First-principles data

crystal; symmetry; theory; structural energy difference ΔE relative to the hcp phase [meV per atom]
Ti; P6/mmm; GFN1-xTB (tight binding); 153.9